Calculated properties

crystal & symmetry & functional & isobaric heat capacity C$_p$ at 300 K (PBEsol) [J/(mol K)] \\
\hline
Hf$_4$Al$_3$ & P6/mmm, no. 191 & PBEsol, quasi-harmonic to first order, at constant pressure, with the electrons' part, if any & 165.9 \\
Y$_3$Th$_2$CoC$_2$ & Pmmm, no. 47 & PBEsol, quasi-harmonic to first order, at constant pressure & 181.6 \\
LiTb$_2$CdPb$_2$ & P3m1, no. 156 & PBEsol, quasi-harmonic to first order, at constant pressure, with the electrons' part, if any & 148.2 \\
ScCuSn & P6$_3$mc, no. 186 & PBEsol, quasi-harmonic to first order, at constant pressure, with the electrons' part, if any & 72.3 \\
NiGa & P213 & PBEsol, quasi-harmonic to first order, at constant pressure, with the electrons' part, if any & 48.2 \\
Yb2AlSi2 & P4/mbm & PBEsol, quasi-harmonic to first order, at constant pressure, with the electrons' part, if any & 121.0 \\
LaNiGe & P2$_1$3, no. 198 & PBEsol, quasi-harmonic to first order, at constant pressure, with the electrons' part, if any & 74.1 \\
Yb$_2$InGe$_2$ & P4/mbm, no. 127 & PBEsol, quasi-harmonic to first order, at constant pressure, with the electrons' part, if any & 128.5 \\
TmZn2 & Imma & PBEsol, quasi-harmonic to first order, at constant pressure, with the electrons' part, if any & 75.3 \\
InSnP & P3m1, no. 156 & PBEsol, quasi-harmonic to first order, at constant pressure & 70.2 \\
HfMoSb$_4$ & Cm, no. 8 & PBEsol, quasi-harmonic to first order, at constant pressure & 146.4 \\
LaAg(CO$_3$)$_2$ & R3, no. 146 & PBEsol, quasi-harmonic to first order, at constant pressure & 170 \\
rock salt lanthanum antimonide (LaSb) & Fm$\bar{3}$m, no. 225 & PBEsol, quasi-harmonic to first order, at constant pressure & 49.6 \\
La3Tl4Ge & I4/mcm & PBEsol, quasi-harmonic to first order, at constant pressure, with the electrons' part, if any & 204.8 \\
hexagonal ZrO & P-62m & PBEsol, quasi-harmonic to first order, at constant pressure & 40.4 \\
CeNiAl$_2$ & Cmcm, no. 63 & PBEsol, quasi-harmonic to first order, at constant pressure & 96.8 \\